Within DFT (r2SCAN), PdAl6 (Cmcm) is found to have a ρλ product along the least favorable axis of 14.4 ×10⁻¹⁶ Ω m². rhombohedral CsRu$_{2}$O$_{8}$ (No. 166) was studied in DFT (r2SCAN), where its ρλ product along the least favorable axis equals 78.8 ×10⁻¹⁶ Ω m² and its transport spin polarisation equals 100 %. orthorhombic Y$_{2}$AgSn (No. 38) was studied in DFT (r2SCAN), where its ρλ product along the least favorable axis equals 45.7 ×10⁻¹⁶ Ω m². Within DFT (r2SCAN), monoclinic Y$_{2}$Mg$_{3}$Au$_{2}$ (No. 12) is found to have a ρλ product along the least favorable axis of 45.9 ×10⁻¹⁶ Ω m². Within r2SCAN+rVV10, tetragonal Ba$_{6}$As$_{3}$O$_{2}$ (No. 139) is found to have a ρλ product along the least favorable axis of 337 ×10⁻¹⁶ Ω m². Mg4Ru5P2 (Pbam) was studied in DFT (r2SCAN), where its ρλ product along the least favorable axis equals 35.6 ×10⁻¹⁶ Ω m². Within DFT (r2SCAN), tetragonal V$_{3}$MnRu$_{2}$ (No. 123) is found to have a ρλ product along the least favorable axis of 12.4 ×10⁻¹⁶ Ω m² and a transport spin polarisation of 29 %. Within DFT (r2SCAN), Hf6CuBi2 (P-62m) is found to have a ρλ product along the least favorable axis of 57.2 ×10⁻¹⁶ Ω m². Within DFT (r2SCAN), tetragonal Y$_{5}$Ru$_{2}$Rh (No. 140) is found to have a ρλ product along the least favorable axis of 37.8 ×10⁻¹⁶ Ω m². tetragonal CoPt$_{9}$Zn$_{2}$ (No. 123) was studied in DFT (r2SCAN), where its ρλ product along the least favorable axis equals 13.3 ×10⁻¹⁶ Ω m². tetragonal TiNb$_{2}$Au (No. 123) was studied in DFT (r2SCAN), where its ρλ product along the least favorable axis equals 12.2 ×10⁻¹⁶ Ω m². Within DFT (r2SCAN), Hf3Ru4Zn (P4/mmm) is found to have a ρλ product along the least favorable axis of 13.1 ×10⁻¹⁶ Ω m². Within DFT (r2SCAN), orthorhombic Ca$_{3}$Cu$_{4}$Ge$_{4}$ (No. 71) is found to have a ρλ product along the least favorable axis of 22.8 ×10⁻¹⁶ Ω m². Within DFT (r2SCAN), tetragonal La$_{4}$Al$_{3}$O$_{10}$ (No. 139) is found to have a ρλ product along the least favorable axis of 824 ×10⁻¹⁶ Ω m². ZnNi$_5$Mg$_2$B$_2$ (P4/mbm) was studied in DFT (r2SCAN), where its ρλ product along the least favorable axis equals 19.2 ×10⁻¹⁶ Ω m². hexagonal Tb$_{12}$Os$_{5}$C$_{15}$ (No. 189) was studied in DFT (r2SCAN), where its ρλ product along the least favorable axis equals 64.7 ×10⁻¹⁶ Ω m² and its transport spin polarisation equals 26 %. Within DFT (r2SCAN), MnFe4SiB2 (I4/mcm) is found to have a ρλ product along the least favorable axis of 13.7 ×10⁻¹⁶ Ω m² and a transport spin polarisation of 30 %. Within DFT (r2SCAN), Mn6RuIr (P4/m) is found to have a ρλ product along the least favorable axis of 15.2 ×10⁻¹⁶ Ω m². Within DFT (r2SCAN), tetragonal ScFePd$_{6}$ (No. 123) is found to have a ρλ product along the least favorable axis of 17.0 ×10⁻¹⁶ Ω m² and a transport spin polarisation of 29 %. Within r2SCAN+rVV10, hexagonal BaTiTe$_{3}$ (No. 194) is found to have a ρλ product along the least favorable axis of 68.2 ×10⁻¹⁶ Ω m². Within DFT (r2SCAN), Sc10Ge3Te3 (P-62m) is found to have a ρλ product along the least favorable axis of 41.3 ×10⁻¹⁶ Ω m² and a transport spin polarisation of 57 %. Mg3Ir2Cu (Cmmm) was studied in DFT (r2SCAN), where its ρλ product along the least favorable axis equals 24.2 ×10⁻¹⁶ Ω m². Within DFT (r2SCAN), Y2ZnGa2 (P4/mbm) is found to have a ρλ product along the least favorable axis of 20.7 ×10⁻¹⁶ Ω m². Within DFT (r2SCAN), NaLi3Ge2 (Pnma) is found to have a ρλ product along the least favorable axis of 203 ×10⁻¹⁶ Ω m². Mn3CoRh2As3 (Amm2) was studied in DFT (r2SCAN), where its ρλ product along the least favorable axis equals 28.8 ×10⁻¹⁶ Ω m² and its transport spin polarisation equals 25 %. HoCoIn5 (P4/mmm) was studied in DFT (r2SCAN), where its ρλ product along the least favorable axis equals 28.8 ×10⁻¹⁶ Ω m². hexagonal Mg$_{6}$In$_{2}$Ga (No. 189) was studied in DFT (r2SCAN), where its ρλ product along the least favorable axis equals 24.8 ×10⁻¹⁶ Ω m². monoclinic Sc$_{2}$Pd$_{2}$Zn$_{3}$ (No. 12) was studied in DFT (r2SCAN), where its ρλ product along the least favorable axis equals 19.4 ×10⁻¹⁶ Ω m². Within DFT (r2SCAN), monoclinic Ba$_{8}$AgZn$_{2}$ (No. 12) is found to have a ρλ product along the least favorable axis of 50.4 ×10⁻¹⁶ Ω m² and a transport spin polarisation of -5 %. LiYbSb (Pnma) was studied in DFT (r2SCAN), where its ρλ product along the least favorable axis equals 179 ×10⁻¹⁶ Ω m². hexagonal V$_{4}$GaSnN$_{2}$ (No. 187) was studied in DFT (r2SCAN), where its ρλ product along the least favorable axis equals 111 ×10⁻¹⁶ Ω m². orthorhombic ScMg$_{5}$ (No. 65) was studied in DFT (r2SCAN), where its ρλ product along the least favorable axis equals 17.3 ×10⁻¹⁶ Ω m².